r²SCAN run on crystalline PdZn finished: ΔV/V on formation from the elements = -5.14 %, formation enthalpy = -116.2 kJ/mol, energy above competing phases = -46 kJ/mol, E = 163 GPa, K = 160 GPa, shear modulus = 61 GPa
r²SCAN run on Ti3N [R-3c, No. 167] finished: E above hull = 27 meV/atom, cohesive energy per atom = 5.78 eV atom⁻¹, density of states at the Fermi energy = 0.75 per eV per atom, Sommerfeld parameter γ from the bare DOS at EF = 7.08 mJ/(mol K²), density = 4.75 g/cm³
r²SCAN run on Hf3Pt12Al [P4/mmm] finished: E above hull = 0.0 meV/atom, cohesive energy per atom = 6.73 eV atom⁻¹, density of states at the Fermi energy = 0.29 per eV per atom, Sommerfeld parameter γ from the bare DOS at EF = 10.7 mJ/(mol K²), density = 19.14 g/cm³, E_form (SOC) = -1.025 eV atom⁻¹
r²SCAN run on Ba3Ag4Au2 [C2/m, No. 12] finished: E above hull = 0.0 meV/atom, cohesive energy per atom = 3.20 eV atom⁻¹, density of states at the Fermi energy = 0.33 per eV per atom, Sommerfeld parameter γ from the bare DOS at EF = 7.02 mJ/(mol K²), density = 7.82 g/cm³, E_form (SOC) = -0.480 eV atom⁻¹
r2SCAN+rVV10, harmonic, at constant volume run on Sb2Te2S [R-3m, No. 166] finished: harmonic heat capacity CV at 298 K (r2SCAN) = 121.5 J/(mol K)
r2SCAN+DMFT at 600 K with a fixed double counting run on YCo2GaC [Cmcm, No. 63] finished: smaller of the magnetic-ion shares of the valence and conduction band edge states in DMFT, taken as 0 when no gap exists or a wide band sets it = 0.00 %, electronic heat capacity coefficient by DMFT = 9.75 mJ/(mol K²)
r2SCAN+U run on Rb2MnF4 [I4/mmm, No. 139] finished: constant-volume heat capacity (Cv, 50 K) = 56.0 J/(mol K), constant-volume heat capacity (Cv, 100 K) = 108.5 J/(mol K), constant-volume heat capacity (Cv, 200 K) = 148.4 J/(mol K), constant-volume heat capacity (Cv, 298 K) = 161.7 J/(mol K), constant-volume heat capacity (Cv, 600 K) = 170.8 J/(mol K), constant-volume heat capacity (Cv, 1000 K) = 173.6 J/(mol K)
PBEsol+DMFT run on Hf4VS6Se4 [P3m1, No. 156] finished: electronic heat capacity coefficient = 66.27 mJ/(mol K²)